{"compound": "triclinic C7H9FN2O2", "space_group": "P-1", "method": "r2SCAN+rVV10", "energy above hull [meV/atom]": 249, "cohesive energy [eV/atom]": 4.71, "density [g/cm³]": 1.56}
{"compound": "tetragonal zirconium oxysulfide", "method": "r²SCAN", "energy above hull [meV/atom]": 29, "cohesive energy [eV/atom]": 6.60, "density [g/cm³]": 5.60, "experiment": "ZrOS (cubic, P213): density = 4.87 g/cm³"}
{"compound": "trigonal Sn2PbBa3O9", "space_group": "P-3m1", "method": "r²SCAN", "energy above hull [meV/atom]": 9, "cohesive energy [eV/atom]": 5.01, "density [g/cm³]": 7.57, "formation energy with spin-orbit coupling [eV/atom]": -2.251}
{"compound": "triclinic LiCrVP2O10H2", "space_group": "P1", "method": "r2SCAN+U", "energy above hull [meV/atom]": 6, "density [g/cm³]": 3.21}
{"compound": "rhombohedral PaCsBr6", "space_group": "R-3m", "method": "r2SCAN+rVV10", "energy above hull [meV/atom]": 63, "cohesive energy [eV/atom]": 3.79, "density [g/cm³]": 4.28, "formation energy with spin-orbit coupling [eV/atom]": -1.737}
{"compound": "rhombohedral ordered NaBa0.5Sr0.5Br3", "space_group": "R3", "method": "r2SCAN+rVV10", "energy above hull [meV/atom]": 64, "cohesive energy [eV/atom]": 3.69, "density [g/cm³]": 3.69}
{"compound": "triclinic CdCr2P4O14", "space_group": "P-1", "method": "r2SCAN+U", "energy above hull [meV/atom]": 0.0, "density [g/cm³]": 3.86}
{"compound": "tetragonal CdK3Br5", "space_group": "I4/mcm", "method": "r2SCAN+rVV10", "energy above hull [meV/atom]": 47, "cohesive energy [eV/atom]": 2.92, "density [g/cm³]": 3.59}